First-principles data

Task: estimate the DFT-PBEsol result for Rb₂Zn₂AsSb in P6̄m2, No. 187.
Answer: shear modulus (Hill average) 18.86 GPa, Young's modulus (Hill average) 46.77 GPa, elastic constant C11 80.62 GPa, elastic constant C12 31.14 GPa, elastic constant C13 8.57 GPa and elastic constant C33 38.68 GPa

Q: What does PET-OMat-S+D3(BJ) (machine-learned potential) give for CoGa₂SSe₃ in P1, No. 1 (remark: not the ground state)?
A: The shear modulus (Hill average) is 24.51 GPa, the Young's modulus (Hill average) is 63.04 GPa, the Poisson's ratio (Hill average) is 0.286, the longitudinal speed of sound in a polycrystal is 4.080 km/s, the transverse speed of sound in a polycrystal is 2.235 km/s and the elastic Debye temperature is 262.4 K.

Task: estimate the PET-MAD-S 1.6+D3(BJ) (machine-learned potential) result for InGa3Se4Te2 in Cm.
Answer: shear modulus (Hill average) 18.58 GPa, Young's modulus (Hill average) 46.25 GPa, Poisson's ratio (Hill average) 0.244, longitudinal speed of sound in a polycrystal 3.215 km/s, transverse speed of sound in a polycrystal 1.870 km/s and elastic Debye temperature 203.5 K

Q: What does PET-OMat-S (machine-learned potential) give for MoFeIrGe in R3m, No. 160?
A: The shear modulus (Hill average) is 69.85 GPa, the Young's modulus (Hill average) is 186.9 GPa, the elastic constant C11 is 293.2 GPa, the elastic constant C12 is 146.8 GPa, the elastic constant C13 is 137.6 GPa and the elastic constant C33 is 300.9 GPa.

Task: estimate the MACE-MPA-0 (machine-learned potential) result for MnZn in P4/mmm, No. 123.
Answer: shear modulus (Hill average) 56.58 GPa, Young's modulus (Hill average) 143.6 GPa, elastic constant C11 177.3 GPa, elastic constant C12 42.78 GPa, elastic constant C13 91.58 GPa and elastic constant C33 126.2 GPa

Q: What does optB88-vdW give for Li₂YScI₈ in C2/m, No. 12?
A: The shear modulus (Hill average) is 7.64 GPa, the Young's modulus (Hill average) is 19.65 GPa, the highest zone-centre vibration of the computed cell is 284.3 cm⁻¹, the energy of mixing from LiYI4 and LiScI4 in the P2/m structure is 1.756 meV/atom and the Poisson's ratio (Hill average) is 0.286.

Task: estimate the SevenNet-l3i5 (machine-learned potential) result for Lu₄Pd₅In in P4/mmm, No. 123.
Answer: shear modulus (Hill average) 20.45 GPa, Young's modulus (Hill average) 57.52 GPa, elastic constant C11 128.4 GPa, elastic constant C12 90.18 GPa, elastic constant C13 87.36 GPa and elastic constant C33 132.3 GPa

Q: What does PET-OMat-S (machine-learned potential) give for Na₂AcYTe₂S₂ in P2/m, No. 10?
A: The shear modulus (Hill average) is 19.11 GPa, the Young's modulus (Hill average) is 47.46 GPa, the highest zone-centre vibration of the computed cell is 228.7 cm⁻¹, the Poisson's ratio (Hill average) is 0.241, the longitudinal speed of sound in a polycrystal is 3.508 km/s and the transverse speed of sound in a polycrystal is 2.048 km/s.

Q: What does PET-OMat-S+D3(BJ) (machine-learned potential) give for MnZn₃Te₄ in P4̄2m, No. 111?
A: The shear modulus (Hill average) is 16.36 GPa, the Young's modulus (Hill average) is 44.25 GPa, the elastic constant C11 is 62.56 GPa, the elastic constant C12 is 43.84 GPa, the elastic constant C13 is 43.78 GPa and the elastic constant C33 is 62.53 GPa.

Q: What does DFT-PBEsol give for CuTlSe₂ in I4̄2d, No. 122?
A: The shear modulus (Hill average) is 18.87 GPa, the Young's modulus (Hill average) is 50.94 GPa, the elastic constant C11 is 70.45 GPa, the elastic constant C12 is 49.57 GPa, the elastic constant C13 is 49.08 GPa and the elastic constant C33 is 71.60 GPa.

Task: estimate the PET-OMat-S (machine-learned potential) result for Mg₃ZrAu₄ in Im3̄m, No. 229.
Answer: shear modulus (Hill average) 24.88 GPa, Young's modulus (Hill average) 68.05 GPa, elastic constant C11 109.4 GPa, elastic constant C12 73.63 GPa, elastic constant C44 31.02 GPa and Poisson's ratio (Hill average) 0.367

Task: estimate the PET-OMAD-S+D3(BJ) (machine-learned potential) result for HgZn₂S₂Se in R3m, No. 160.
Answer: shear modulus (Hill average) 21.64 GPa, Young's modulus (Hill average) 58.74 GPa, elastic constant C11 95.44 GPa, elastic constant C12 51.51 GPa, elastic constant C13 48.71 GPa and elastic constant C33 134.7 GPa

Q: What does PET-OMat-S (machine-learned potential) give for Ga₃AlP₂Sb₂ in R3m, No. 160?
A: The shear modulus (Hill average) is 31.96 GPa, the Young's modulus (Hill average) is 80.44 GPa, the elastic constant C11 is 98.55 GPa, the elastic constant C12 is 33.16 GPa, the elastic constant C13 is 30.49 GPa and the elastic constant C33 is 115.3 GPa.

Task: estimate the DFT-PBEsol result for KSrRhH6 in F-43m.
Answer: shear modulus (Hill average) 20.11 GPa, Young's modulus (Hill average) 50.78 GPa, elastic constant C11 64.56 GPa, elastic constant C12 21.14 GPa and elastic constant C44 19.11 GPa

Task: estimate the DFT-r2SCAN result for SrH₂ in Fm3̄m, No. 225.
Answer: shear modulus (Hill average) 26.62 GPa, Young's modulus (Hill average) 64.42 GPa, elastic constant C11 74.14 GPa, elastic constant C12 18.49 GPa, elastic constant C44 25.84 GPa and highest zone-centre vibration of the computed cell 1036 cm⁻¹

Task: estimate the PET-MAD-S 1.6 (machine-learned potential) result for PbAl2S4 in I422.
Answer: shear modulus (Hill average) 24.20 GPa, Young's modulus (Hill average) 61.21 GPa, elastic constant C11 61.64 GPa, elastic constant C12 29.94 GPa, elastic constant C13 23.05 GPa and elastic constant C33 129.6 GPa

Q: What does MACE-MPA-0 (machine-learned potential) give for Na₄SeO₅ in I4, No. 79?
A: The shear modulus (Hill average) is 21.86 GPa, the Young's modulus (Hill average) is 54.56 GPa, the elastic constant C11 is 50.21 GPa, the elastic constant C12 is 27.52 GPa, the elastic constant C13 is 29.95 GPa and the elastic constant C33 is 49.70 GPa.

Q: What does DFT-PBEsol give for TaP₂ in P1̄, No. 2?
A: The shear modulus (Hill average) is 120.2 GPa, the Young's modulus (Hill average) is 294.0 GPa, the highest zone-centre vibration of the computed cell is 452.3 cm⁻¹, the Poisson's ratio (Hill average) is 0.223, the longitudinal speed of sound in a polycrystal is 6.250 km/s and the transverse speed of sound in a polycrystal is 3.732 km/s.

Q: What does MACE-MPA-0 (machine-learned potential) give for NaBO₂ in Cc, No. 9?
A: The shear modulus (Hill average) is 20.32 GPa, the Young's modulus (Hill average) is 52.88 GPa, the Poisson's ratio (Hill average) is 0.301, the longitudinal speed of sound in a polycrystal is 5.901 km/s, the transverse speed of sound in a polycrystal is 3.149 km/s and the elastic Debye temperature is 441.7 K.

Q: What does PET-OMat-S (machine-learned potential) give for SrMnIrP₂ in I4̄m2, No. 119?
A: The shear modulus (Hill average) is 40.06 GPa, the Young's modulus (Hill average) is 103.2 GPa, the elastic constant C11 is 178.7 GPa, the elastic constant C12 is 80.22 GPa, the elastic constant C13 is 51.85 GPa and the elastic constant C33 is 80.05 GPa.

Q: What does PET-OMAD-S (machine-learned potential) give for TaWAs₂ in Amm2, No. 38?
A: The shear modulus (Hill average) is 73.98 GPa, the Young's modulus (Hill average) is 196.2 GPa, the highest zone-centre vibration of the computed cell is 280.8 cm⁻¹, the energy of mixing from WAs and TaAs in the Cmcm structure is 11.02 meV/atom, the Poisson's ratio (Hill average) is 0.326 and the longitudinal speed of sound in a polycrystal is 4.660 km/s.

Q: What does GFN1-xTB (tight binding) give for Ir7Sb in Fm-3m?
A: The shear modulus (Hill average) is 131.0 GPa, the Young's modulus (Hill average) is 327.1 GPa, the elastic constant C11 is 362.9 GPa, the elastic constant C12 is 143.5 GPa, the elastic constant C44 is 147.5 GPa and the Poisson's ratio (Hill average) is 0.248.

Q: What does PET-OMat-S (machine-learned potential) give for Sc₂FeAg in P4/mmm, No. 123?
A: The shear modulus (Hill average) is 35.38 GPa, the Young's modulus (Hill average) is 92.47 GPa, the elastic constant C11 is 155.7 GPa, the elastic constant C12 is 36.18 GPa, the elastic constant C13 is 61.21 GPa and the elastic constant C33 is 96.88 GPa.

Task: estimate the PET-OMAD-S (machine-learned potential) result for Ba2ScZrO6 in Fm-3m.
Answer: shear modulus (Hill average) 73.42 GPa, Young's modulus (Hill average) 186.4 GPa, elastic constant C11 264.4 GPa, elastic constant C12 69.83 GPa, elastic constant C44 60.75 GPa and Poisson's ratio (Hill average) 0.269

Task: estimate the DFT-r2SCAN result for Y₂Pt₅Si₂ in P4/mmm, No. 123.
Answer: shear modulus (Hill average) 60.07 GPa, Young's modulus (Hill average) 161.0 GPa, elastic constant C11 226.6 GPa, elastic constant C12 112.6 GPa, elastic constant C13 146.7 GPa and elastic constant C33 263.0 GPa

Task: estimate the PET-MAD-S 1.6 (machine-learned potential) result for MoWAg₂CuAl₃ in P4mm, No. 99 (periodic 1/1 multilayer).
Answer: shear modulus (Hill average) 53.37 GPa, Young's modulus (Hill average) 143.4 GPa, elastic constant C11 203.0 GPa, elastic constant C12 147.6 GPa, elastic constant C13 109.8 GPa and elastic constant C33 229.8 GPa

Task: estimate the PET-OMat-S+D3(BJ) (machine-learned potential) result for CsYTe2 in R3m.
Answer: shear modulus (Hill average) 16.40 GPa, Young's modulus (Hill average) 41.47 GPa, elastic constant C11 47.07 GPa, elastic constant C12 18.45 GPa, elastic constant C13 18.66 GPa and elastic constant C33 59.07 GPa

Q: What does PET-OMAD-S (machine-learned potential) give for NaNbSe₂ in P6₃/mmc, No. 194?
A: The shear modulus (Hill average) is 38.80 GPa, the Young's modulus (Hill average) is 96.94 GPa, the elastic constant C11 is 126.7 GPa, the elastic constant C12 is 47.08 GPa, the elastic constant C13 is 32.84 GPa and the elastic constant C33 is 106.0 GPa.

Q: What does PET-OMAD-S (machine-learned potential) give for Hg₆S₃SeTe₂ in P3m1, No. 156?
A: The shear modulus (Hill average) is 12.97 GPa, the Young's modulus (Hill average) is 35.69 GPa, the elastic constant C11 is 64.64 GPa, the elastic constant C12 is 42.00 GPa, the elastic constant C13 is 34.71 GPa and the elastic constant C33 is 81.03 GPa.

Task: estimate the EAM (force field) result for TiMoW₄PtAl in Pm, No. 6.
Answer: shear modulus (Hill average) 102.3 GPa, Young's modulus (Hill average) 271.1 GPa, highest zone-centre vibration of the computed cell 395.3 cm⁻¹, energy of mixing from TiMo5PtAl and TiW5PtAl in the Pmm2 structure -0.201 meV/atom, Poisson's ratio (Hill average) 0.326 and longitudinal speed of sound in a polycrystal 5.382 km/s

Q: What does PET-OMAD-S (machine-learned potential) give for GeC3 in P-4m2?
A: The shear modulus (Hill average) is 221.0 GPa, the Young's modulus (Hill average) is 517.7 GPa, the Poisson's ratio (Hill average) is 0.171, the longitudinal speed of sound in a polycrystal is 10.26 km/s, the transverse speed of sound in a polycrystal is 6.462 km/s and the elastic Debye temperature is 1037 K.

Task: estimate the PET-OMat-S (machine-learned potential) result for Ba₃LaZn₄ in P4/mmm, No. 123.
Answer: shear modulus (Hill average) 17.08 GPa, Young's modulus (Hill average) 41.63 GPa, elastic constant C11 43.18 GPa, elastic constant C12 17.45 GPa, elastic constant C13 14.24 GPa and elastic constant C33 43.72 GPa